film of YOF(0001) on TeO$_3$(0001)
functional: r²SCAN+rVV10 with HSE06 band edges
E$_v$(YOF) - E$_v$(TeO$_3$): 2.22 eV
E$_c$(YOF) - E$_c$(TeO$_3$): 5.74 eV

ZnGa$_2$O$_4$ (#74), Ga-on-Zn antisite defect (Ga$_{Zn}$), optimal growth conditions for forming the defect
functional: r²SCAN with HSE06 band edges
formation energy (E$_F$ = E$_g$/2): -1.41 eV

In$_2$ZrS$_3$ (#11)
functional: r²SCAN+rVV10
ratio of bulk modulus to shear modulus: 1.84
longitudinal sound velocity v$_L$: 3.06 km/s
shear-wave speed c$_s$: 1.72 km/s
average elastic wave velocity v$_m$: 1.91 km/s
Debye temperature T$_D$: 196 K
κ$_{min}$: 0.43 W m-1 K-1

Sn$_2$S$_3$Se (#46), (001) biaxial strain, ε = -1%
functional: r2SCAN
longest S bond length in the first coordination shell: 2.594 Å
lattice strain Δd/d$_0$ of the (001) planes: 0.515 %

Ca$_2$RuAg$_3$O$_6$ (#12)
functional: MACE-MPA-0 (machine-learned potential)
V/N: 15 Å³ per atom

SrLa$_2$TeO$_7$ (#14)
functional: r2SCAN
single-crystal elastic constant C44: 48.5 GPa
single-crystal elastic constant C55: 64.9 GPa
single-crystal elastic constant C66: 67.0 GPa
single-crystal elastic constant C15: -2.5 GPa
single-crystal elastic constant C25: -5.5 GPa
single-crystal elastic constant C35: -16.5 GPa

Rb$_{13}$NaMgGe$_{16}$ (#14)
functional: the study of doping limits (r²SCAN, against HSE06's band edges)
E$_{pin}$(p-type) − E$_{VBM}$: 1.07 eV
n-type doping limit below the conduction band minimum: 0.35 eV
lower of the n-type and p-type doping limits: 0.35 eV

ReClF$_3$ (#2)
functional: r²SCAN+rVV10
Re-site V$_{zz}$: 25.2 ×10²¹ V/m²
asymmetry parameter η of the Re EFG tensor: 0.93
Re quadrupolar coupling magnitude: 1181 MHz
max. NQR freq. (Re): 316 MHz
Cl-site V$_{zz}$: 12.1 ×10²¹ V/m²
asymmetry parameter η of the Cl EFG tensor: 0.89